Computed values

Calculations on SrPt<sub>3</sub>Ga<sub>2</sub> [P6/mmm] with HSE06 hybrid DFT yield a formation energy of -1.0 eV per atom.
Calculations on Cs₂CePd₃S₆ [#69] with r2SCAN+rVV10 yield a formation energy of -1.2 eV per atom.
With r2SCAN+rVV10, we obtain for C<sub>20</sub>H<sub>36</sub>Sn<sub>2</sub> [P-1] a formation energy of -0.1 eV per atom.
Calculations on Cr<sub>2</sub>NiAg [P4/mmm] with PET-OMat-S (machine-learned potential) yield a formation energy of 0.5 eV per atom.
Calculations on La2Pd4As3P [P-4m2] with r2SCAN meta-GGA yield a formation energy of -1.0 eV per atom.
With TM, we obtain for CaCe<sub>3</sub>S<sub>4</sub> [Cmmm] (remark: doubtful: it includes the strain energy of another functional's geometry) a formation energy of -2.1 eV per atom.
Calculations on V<sub>7</sub>CrGa<sub>4</sub>N<sub>4</sub> [Pm] with r2SCAN meta-GGA yield a formation energy of -0.8 eV per atom.
With LAK, we obtain for La<sub>2</sub>Rh<sub>4</sub>NiPdB<sub>2</sub> [I4/mmm] (remark: doubtful: it includes the strain energy of another functional's geometry) a formation energy of -0.7 eV per atom.
Calculations on Nb2Pt7 [C2/m] with r2SCAN meta-GGA yield a formation energy of -0.4 eV per atom.
With DFT-LDA, we obtain for HfMo<sub>3</sub>N<sub>4</sub> [I4/mmm] (remark: doubtful: it includes the strain energy of another functional's geometry) a formation energy of -0.9 eV per atom.
With DFT (PBEsol), we obtain for MnPt<sub>10</sub> [C2/m] a formation energy of -0.1 eV per atom.
With r2SCAN+rVV10, we obtain for Ca6Bi2AsP [P21/c] a formation energy of -1.2 eV per atom.
With r2SCAN meta-GGA, we obtain for W<sub>4</sub>BC [P2/c] (1:1 superlattice) a formation energy of -0.1 eV per atom.
With DFT (PBEsol), we obtain for AgAsS<sub>2</sub> [P-1] a formation energy of -0.1 eV per atom.
With BLYP, we obtain for D019 Ti<sub>3</sub>In (remark: doubtful: it includes the strain energy of another functional's geometry) a formation energy of 0.0 eV per atom.
Calculations on rubidium auride [Fm-3m] with r2SCAN meta-GGA yield a formation energy of -0.3 eV per atom.